BaCu3 (P63/mmc)
functional: r2SCAN
plasma frequency: 3.88 eV
Fermi-surface rms average of v_F: 4.93 ×10⁵ m/s
product of electrical resistivity ρ and carrier mean free path λ: 19.5 ×10⁻¹⁶ Ω m²
minimum unscreened plasma frequency: 2.33 eV
ħω_p (max): 4.46 eV
resistivity–mean free path product along the best axis: 15.7 ×10⁻¹⁶ Ω m²

CaSeO4·2H2O (C2/c)
functional: r²SCAN+rVV10
Pugh's ratio B/G: 2.69
speed of longitudinal sound waves: 4.97 km/s
transverse sound velocity: 2.48 km/s
Debye velocity: 2.78 km/s
Debye temperature: 376 K
minimum phonon thermal conductivity: 1.1 W/m-K

Mg2Sc2Cu3Zn intermetallic (P-4m2)
functional: PET-OMat-S (machine-learned potential)
C44: 49.90 GPa
polycrystalline Poisson's ratio ν (Hill average): 0.307
longitudinal wave velocity of the polycrystalline aggregate: 4.900 km/s
polycrystalline shear wave velocity: 2.588 km/s
Debye temperature from elastic constants: 337.2 K

ZrAl2 intermetallic (P6/mmm), -4.5% axial strain along [1-100] at fixed cross-section
functional: HSE06
remark: without LO-TO splitting
top zone-centre optical mode: 465 cm⁻¹

In2BiSe4I (Pnma)
functional: r²SCAN+rVV10
hole effective mass along the b axis: 1.5 mₑ
hole effective mass along the a axis: 1.8 mₑ
hole effective mass along the c axis: 2.8 mₑ

Sc2AuZn intermetallic (P4/mmm)
functional: r2SCAN
D(E_F) with spin-orbit interaction: 0.38 per eV per atom

AgCu2SbS4 (I-42m), Ag on Cu's site, in the growth that favours it most
functional: r²SCAN with HSE06 band edges
defect formation energy with E_F halfway between the VBM and CBM: 0.05 eV

Sr(001) on Al-ended Nb2AlC(0001) (211 MAX structure)
functional: r²SCAN+rVV10
ideal work of separation: 1.44 J/m^2
metal–substrate work of adhesion W_a (not exceeding 2σ_metal): 0.84 J/m^2
wetting angle: 0 °
separation between the metal and substrate slabs: 2.61 angstrom

cubic CdSe(110)/ZnTe(110) interface
functional: r²SCAN+rVV10 with HSE06 band edges
ΔE_c (CdSe relative to ZnTe): -1.46 eV
experiment: the interface of ZnTe with CdSe: conduction band offset = 1.35 eV (ZnTe's edge is the higher, film)

NaTl-type AlLi
functional: HSE06 with spin–orbit coupling
S_undoped(300 K) with DOS scattering: 47 μV K⁻¹
S_undoped(600 K) with DOS scattering: 73 μV K⁻¹
S_undoped(900 K) with DOS scattering: 72 μV K⁻¹

Sc2TeSe (P63/mmc)
functional: r2SCAN
number of 4p electrons per selenium atom in filled states: 4.7
centroid of the occupied Se 4p PDOS (E_F = 0): -5.46 eV

barium vanadium chloride Ba2VCl6 (P21/c)
functional: r²SCAN+U+rVV10
hole effective mass along the b axis: 39 mₑ